DFT results

Task: estimate the DFT (r2SCAN) result for Pd3AuAl2 (P21/m).
Answer: electronic DOS at the Fermi energy 0.22 per eV per atom

Q: What does r²SCAN + spin-orbit coupling give for Sr2PdF6 (Cmce, #64) (remark: The holes are so heavy that they may hop rather than move in bands, which the calculation assumes)?
A: The undoped b-axis Seebeck coefficient at 900 K is -103 μV/K and the thermopower S (undoped, c direction, 900 K) is -188 μV/K.

Task: estimate the DFT (r2SCAN) result for Gd(SeO3)Br (Pnma).
Answer: effective mass of holes in the a direction 3.4 m_e, hole effective mass along c 6.9 m_e and m*_h,b 10 m_e

Q: What does DFT (r2SCAN) give for ScHfAg (C2/m)?
A: The width of the photon-energy range with hyperbolic dispersion is 0.00 eV and the average imaginary part of the interband relative permittivity (800–2500 nm) is 38.

Q: What does r²SCAN+U give for CsCuRhF6 (Imma, #74)?
A: The mean Bader charge on cesium atoms is 0.95 e, the mean Bader charge on copper atoms is 1.48 e, the mean Bader charge on rhodium atoms is 1.68 e and the mean Bader charge on fluorine atoms is -0.69 e.

Q: What does DFT (r2SCAN) give for the La 3d core level of alpha-lanthanum metal (reference: fcc lanthanum, in space group 225)?
A: The initial-state contribution to the core-level shift is 0.05 eV.

Q: What does r²SCAN with HSE06 band edges give for a S_{As} center in CuGa2AsS2 (I-4m2, #119) (in the growth regime where the defect forms most readily)?
A: The defect formation energy E^f for a mid-gap Fermi level is 0.23 eV.

Q: What does DFT (r2SCAN) give for Na2Er2B2TeO10 (P21/c)?
A: The m_e* is 0.70 m_e.

Task: estimate the r²SCAN+rVV10 result for K2Mg3S4 (P2/c).
Answer: density ρ 2.08 g/cm3, signed distance to the hull of all other phases (positive above) 20 meV atom⁻¹ and cohesive energy of the solid 3.76 eV atom⁻¹

Task: estimate the DFT (r2SCAN) result for TaCoGe (F-43m).
Answer: volume 15.1 Å^3/atom

Task: estimate the DFT (r2SCAN) result for Ba2MgZn5 (P1).
Answer: bare Drude plasma energy 3.28 eV, smallest principal Drude plasma energy ħω_p 2.58 eV, first (lowest) plasmon energy 9.71 eV, quasi-static Q_LSPR (−ε_1/ε_2) at 633 nm 0.41, solar absorptance α_s (opaque) 37 % and light transmittance τ_v of a 10 nm layer 28 %

Task: estimate the DFT (r2SCAN) result for the (11-2) surface of AgSnVO5 (C2/c) (ending in O over O and AgVO).
Answer: outward shift δz of outer O atoms with respect to mid-slab 0.22 Å